{"formula": "CaZn2Ga3", "sg": "Immm", "xc": "r2SCAN", "conventional cell volume (Z = 4) [Å³]": 447.8}
{"formula": "BiF5", "sg": "P63/mmc", "xc": "optB88-vdW", "unit-cell volume (Z = 2) [Å³]": 192.8, "volume per atom [Å³]": 16.07}
{"formula": "Pb4GeS5", "sg": "I4", "xc": "r²SCAN+rVV10", "unit cell volume (Z = 2) [Å³]": 502.9, "volume per atom [Å³]": 25.15}
{"formula": "LiCu2F5", "sg": "Cmcm", "xc": "PBEsol", "volume of the unit cell (Z = 4) [Å³]": 383.3}